Within r2SCAN+D3(BJ), MgZnSe2 (space group R-3m) is found to have a conventional cell volume (hexagonal axes) of 231.3 Å³ and a number of formula units Z of 3.
TaMoCo5Pt (space group Amm2) was studied in r2SCAN meta-GGA (remark: doubtful), where its unit cell volume equals 198.4 Å³ and its number of atoms in the cell equals 16.
barium metal (space group #229) was studied in r2SCAN meta-GGA, where its cell volume V (2 atoms) equals 129.8 Å³.
Within DFT (PBEsol), niobium phosphide (space group #187) is found to have a cell volume V (Z = 1) of 31.14 Å³.
the In-Cu-Bi compound InCu₂Bi (space group #59) was studied in DFT (PBEsol), where its unit-cell volume equals 155.4 Å³ and its number of atoms in the cell equals 8.
Within DFT (PBEsol), Mg2CdF6 (space group P-31m) is found to have a cell volume (9 atoms) of 110.4 Å³.
chromium nickel telluride (Cr₅NiTe₈) (space group #10) was studied in MACE-MPA-0 (machine-learned potential), where its unit-cell volume equals 335.1 Å³ and its number of formula units Z equals 1.
Pd6IrPt (space group P4/mmm) was studied in DFT (PBEsol), where its unit cell volume equals 115.8 Å³ and its number of formula units Z equals 1.